Computed values

formula; space group; case; method; remark; result; observed
RuPd12Pt3; P4/mmm; -; DFT (r2SCAN); -; "Ru 4d partial density of states at the Fermi level per eV per Ru atom 1.02; Pd 4d partial density of states at the Fermi level per eV per Pd atom 1.19; Pt 5d partial density of states at the Fermi level per eV per Pt atom 1.51"; -
La2Rh3Si5; Ibam, No. 72; -; DFT (r2SCAN); -; "interband contribution to ε_2 at 3 eV 13; interband contribution to ε_2 at 5 eV 10"; -
β-Al0.75In0.5Ga0.75O3/β-Al0.5Ga1.5O3 on β-Al0.5Ga1.5O3(001); -; -; a dielectric-dependent hybrid with spin–orbit coupling; -; "CBM of β-Al0.5Ga1.5O3 relative to β-Al0.75In0.5Ga0.75O3 0.393 eV; calculated bandgap of β-Al0.75In0.5Ga0.75O3 4.987 eV; calculated bandgap of β-Al0.5Ga1.5O3 5.547 eV"; -
Ba3V2S7; P6_3, No. 173; -; r²SCAN+rVV10; -; "electric field gradient V_zz at Ba -9.95 ×10²¹ V/m²; η_Q(Ba) 0.94; absolute value of eQV_zz/h at the barium nucleus 56.8 MHz; position of the highest-frequency peak in the barium NQR spectrum 32.3 MHz"; -
Ca3NiZn3; C2/m, No. 12; -; DFT (r2SCAN); metallic, and in good metals electrons carry most of the heat; "Pugh's ductility index (B/G) 2.68; speed of sound (longitudinal) 4.01 km/s; speed of sound (transverse waves) 2.00 km/s; Debye velocity 2.24 km/s; Debye temp. 235 K; minimum phonon thermal conductivity 0.55 W m⁻¹ K⁻¹"; -
Rb2Sc2NpS6; C2/m, No. 12; -; hybrid DFT (HSE06); -; calculated direct band gap 3.00 eV; -
GaSeI; Pca2_1, No. 29; -; r²SCAN+rVV10 shifted to the HSE06 gap; -; "direct absorption onset at α = 1 μm⁻¹ 2.97 eV; calculated blueshift of the absorption onset from the bandgap 0.04 eV; direct absorption onset at α = 10 μm⁻¹ 3.34 eV; direct optical absorption coefficient α at λ = 589 nm 0.00 per μm; ideal solar cell efficiency for a 0.5 μm thick absorber with direct absorption only 4.9 %"; -
MgB2C2; Pnnm, No. 58; -; DFT (r2SCAN); -; "shear modulus μ 127 GPa; modulus of elasticity in tension 296 GPa"; -
Hf4Zr2PbSnB10; P3m1; -; DFT (r2SCAN); -; mean atomic volume 12 Å3/atom; -
cubic Cs2SnBr6; -; -; r²SCAN and r²SCAN+rVV10; -; low-frequency dielectric constant 6; -
CoFe; Pnma; on the lattice of CoRh; r²SCAN+rVV10; -; total magnetic moment per atom 2.4 Bohr magnetons per atom; unstrained CoFe (CuZn type, Pm-3m): saturation moment per atom 2.35 μB (0 K, ordered state)
LiBaYS3; Cmcm, No. 63; -; hybrid DFT (HSE06); -; calculated bandgap 2.8 eV; -